Computed values

According to r2SCAN, SrHfZr2N4 (space group R3m, no. 160) has an orbital-resolved DOS at EF for Sr 4d (eV⁻¹ per Sr atom) of 0.23, an orbital-resolved DOS at EF for Hf 5d (eV⁻¹ per Hf atom) of 0.26, an orbital-resolved DOS at EF for Zr 4d (eV⁻¹ per Zr atom) of 0.41 and an orbital-resolved DOS at EF for N 2p (eV⁻¹ per N atom) of 0.071.
At the r2SCAN level, Ni6SiSe2 (space group I4mm, no. 107) shows an orbital-resolved DOS at EF for Ni 3d (eV⁻¹ per Ni atom) of 0.47, an orbital-resolved DOS at EF for Si 3p (eV⁻¹ per Si atom) of 0.17 and an orbital-resolved DOS at EF for Se 4p (eV⁻¹ per Se atom) of 0.33.
According to r2SCAN, Nd2Cu2Cd (space group Cmmm, no. 65) has an orbital-resolved DOS at EF for Nd 5d (eV⁻¹ per Nd atom) of 1.34, an orbital-resolved DOS at EF for Cu 3d (eV⁻¹ per Cu atom) of 0.065 and an orbital-resolved DOS at EF for Cd 4d (eV⁻¹ per Cd atom) of 0.013.
At the r2SCAN level, Y2Sc2Sn2O (space group I4/mmm, no. 139) shows an orbital-resolved DOS at EF for Y 4d (eV⁻¹ per Y atom) of 0.73, an orbital-resolved DOS at EF for Sc 3d (eV⁻¹ per Sc atom) of 0.74, an orbital-resolved DOS at EF for Sn 5s (eV⁻¹ per Sn atom) of 0.005, an orbital-resolved DOS at EF for Sn 5p (eV⁻¹ per Sn atom) of 0.19 and an orbital-resolved DOS at EF for O 2p (eV⁻¹ per O atom) of 0.044.
At the r2SCAN level, YCu2Ga5 (space group Immm, no. 71) shows an orbital-resolved DOS at EF for Y 4d (eV⁻¹ per Y atom) of 0.40, an orbital-resolved DOS at EF for Cu 3d (eV⁻¹ per Cu atom) of 0.070, an orbital-resolved DOS at EF for Ga 4s (eV⁻¹ per Ga atom) of 0.068 and an orbital-resolved DOS at EF for Ga 4p (eV⁻¹ per Ga atom) of 0.18.
According to r2SCAN, YScMo2 (space group P4mm, no. 99) has an orbital-resolved DOS at EF for Y 4d (eV⁻¹ per Y atom) of 0.92, an orbital-resolved DOS at EF for Sc 3d (eV⁻¹ per Sc atom) of 0.76 and an orbital-resolved DOS at EF for Mo 4d (eV⁻¹ per Mo atom) of 0.65.
According to r2SCAN, Zr6AgSb2 (space group P-62m, no. 189) has an orbital-resolved DOS at EF for Zr 4d (eV⁻¹ per Zr atom) of 0.98, an orbital-resolved DOS at EF for Ag 4d (eV⁻¹ per Ag atom) of 0.13, an orbital-resolved DOS at EF for Sb 5s (eV⁻¹ per Sb atom) of 0.007 and an orbital-resolved DOS at EF for Sb 5p (eV⁻¹ per Sb atom) of 0.090.
According to r2SCAN, LaRuP (space group P213) has an orbital-resolved DOS at EF for La 5d (eV⁻¹ per La atom) of 0.34, an orbital-resolved DOS at EF for La 4f (eV⁻¹ per La atom) of 0.050, an orbital-resolved DOS at EF for Ru 4d (eV⁻¹ per Ru atom) of 0.49 and an orbital-resolved DOS at EF for P 3p (eV⁻¹ per P atom) of 0.19.
According to r2SCAN, SrFe2Rh3 (space group P6/mmm) has an orbital-resolved DOS at EF for Sr 4d (eV⁻¹ per Sr atom) of 0.13, an orbital-resolved DOS at EF for Fe 3d (eV⁻¹ per Fe atom) of 0.48 and an orbital-resolved DOS at EF for Rh 4d (eV⁻¹ per Rh atom) of 0.70.
According to r2SCAN, AgInGa6 (space group Pmm2, no. 25) has an orbital-resolved DOS at EF for Ag 4d (eV⁻¹ per Ag atom) of 0.055, an orbital-resolved DOS at EF for In 5s (eV⁻¹ per In atom) of 0.11, an orbital-resolved DOS at EF for In 5p (eV⁻¹ per In atom) of 0.17, an orbital-resolved DOS at EF for Ga 4s (eV⁻¹ per Ga atom) of 0.078 and an orbital-resolved DOS at EF for Ga 4p (eV⁻¹ per Ga atom) of 0.24.
According to r2SCAN, MgHf2Rh2 (space group P4/mbm, no. 127) has an orbital-resolved DOS at EF for Hf 5d (eV⁻¹ per Hf atom) of 0.81 and an orbital-resolved DOS at EF for Rh 4d (eV⁻¹ per Rh atom) of 0.32.
According to r2SCAN, Ba2CuAu6Si (space group R-3m, no. 166) has an orbital-resolved DOS at EF for Ba 5d (eV⁻¹ per Ba atom) of 0.61, an orbital-resolved DOS at EF for Cu 3d (eV⁻¹ per Cu atom) of 0.14, an orbital-resolved DOS at EF for Au 5d (eV⁻¹ per Au atom) of 0.075 and an orbital-resolved DOS at EF for Si 3p (eV⁻¹ per Si atom) of 0.37.
According to r2SCAN, SrAg2In3 (space group C2/m, no. 12) has an orbital-resolved DOS at EF for Sr 4d (eV⁻¹ per Sr atom) of 0.38, an orbital-resolved DOS at EF for Ag 4d (eV⁻¹ per Ag atom) of 0.049, an orbital-resolved DOS at EF for In 5s (eV⁻¹ per In atom) of 0.060 and an orbital-resolved DOS at EF for In 5p (eV⁻¹ per In atom) of 0.38.
At the r2SCAN level, Zr2PdGa3 (space group Cm, no. 8) shows an orbital-resolved DOS at EF for Zr 4d (eV⁻¹ per Zr atom) of 0.83, an orbital-resolved DOS at EF for Pd 4d (eV⁻¹ per Pd atom) of 0.23, an orbital-resolved DOS at EF for Ga 4s (eV⁻¹ per Ga atom) of 0.014 and an orbital-resolved DOS at EF for Ga 4p (eV⁻¹ per Ga atom) of 0.17.
According to r2SCAN, La3Pd2Zn2Si4 (space group Immm, no. 71) has an orbital-resolved DOS at EF for La 5d (eV⁻¹ per La atom) of 0.67, an orbital-resolved DOS at EF for La 4f (eV⁻¹ per La atom) of 0.065, an orbital-resolved DOS at EF for Pd 4d (eV⁻¹ per Pd atom) of 0.17, an orbital-resolved DOS at EF for Zn 3d (eV⁻¹ per Zn atom) of 0.007 and an orbital-resolved DOS at EF for Si 3p (eV⁻¹ per Si atom) of 0.33.
According to r2SCAN, Hf6CrGa2 (space group P-62m, no. 189) has an orbital-resolved DOS at EF for Hf 5d (eV⁻¹ per Hf atom) of 0.71, an orbital-resolved DOS at EF for Cr 3d (eV⁻¹ per Cr atom) of 0.35, an orbital-resolved DOS at EF for Ga 4s (eV⁻¹ per Ga atom) of 0.014 and an orbital-resolved DOS at EF for Ga 4p (eV⁻¹ per Ga atom) of 0.24.
According to r2SCAN, BaAuGe (space group P63/mmc, no. 194) has an orbital-resolved DOS at EF for Ba 5d (eV⁻¹ per Ba atom) of 0.49, an orbital-resolved DOS at EF for Au 5d (eV⁻¹ per Au atom) of 0.21, an orbital-resolved DOS at EF for Ge 4s (eV⁻¹ per Ge atom) of 0.030 and an orbital-resolved DOS at EF for Ge 4p (eV⁻¹ per Ge atom) of 1.40.
At the r2SCAN level, Y5Si2B8 (space group P4/mbm, no. 127) shows an orbital-resolved DOS at EF for Y 4d (eV⁻¹ per Y atom) of 0.52, an orbital-resolved DOS at EF for Si 3p (eV⁻¹ per Si atom) of 0.16 and an orbital-resolved DOS at EF for B 2p (eV⁻¹ per B atom) of 0.15.
According to r2SCAN, Sc6RuAl (space group I4/mmm, no. 139) has an orbital-resolved DOS at EF for Sc 3d (eV⁻¹ per Sc atom) of 0.48, an orbital-resolved DOS at EF for Ru 4d (eV⁻¹ per Ru atom) of 0.29 and an orbital-resolved DOS at EF for Al 3p (eV⁻¹ per Al atom) of 0.14.
According to r2SCAN, TaTcSi (space group P-62m) has an orbital-resolved DOS at EF for Ta 5d (eV⁻¹ per Ta atom) of 0.90, an orbital-resolved DOS at EF for Tc 4d (eV⁻¹ per Tc atom) of 0.93 and an orbital-resolved DOS at EF for Si 3p (eV⁻¹ per Si atom) of 0.11.
At the r²SCAN+rVV10 level, Y4SiBr6 (space group Pbam, no. 55) shows an orbital-resolved DOS at EF for Y 4d (eV⁻¹ per Y atom) of 0.75, an orbital-resolved DOS at EF for Si 3p (eV⁻¹ per Si atom) of 0.051 and an orbital-resolved DOS at EF for Br 4p (eV⁻¹ per Br atom) of 0.038.
At the r2SCAN level, SrPd3Pt2 (space group P6/mmm) shows an orbital-resolved DOS at EF for Sr 4d (eV⁻¹ per Sr atom) of 0.16, an orbital-resolved DOS at EF for Pd 4d (eV⁻¹ per Pd atom) of 0.90 and an orbital-resolved DOS at EF for Pt 5d (eV⁻¹ per Pt atom) of 0.71.
At the r2SCAN level, Hf3Ru2Au (space group P4/mmm, no. 123) shows an orbital-resolved DOS at EF for Hf 5d (eV⁻¹ per Hf atom) of 0.50, an orbital-resolved DOS at EF for Ru 4d (eV⁻¹ per Ru atom) of 0.19 and an orbital-resolved DOS at EF for Au 5d (eV⁻¹ per Au atom) of 0.12.
At the r2SCAN level, Hf2GeP (space group P63/mmc, no. 194) shows an orbital-resolved DOS at EF for Hf 5d (eV⁻¹ per Hf atom) of 0.79, an orbital-resolved DOS at EF for Ge 4s (eV⁻¹ per Ge atom) of 0.011, an orbital-resolved DOS at EF for Ge 4p (eV⁻¹ per Ge atom) of 0.34 and an orbital-resolved DOS at EF for P 3p (eV⁻¹ per P atom) of 0.12.